Task: estimate the r2SCAN result for Cu2Nd14P6S7 [#166].
Answer: contrast of the reflectance between polarisations at 633 nm 1 points, mean ε2 of the transitions between bands from 800 to 2500 nm 8.6, mean absorption of a small sphere in water from 700 to 1350 nm 25.9 μm² per μm³ and mean absorption of a small sphere in water from 400 to 700 nm 13.0 μm² per μm³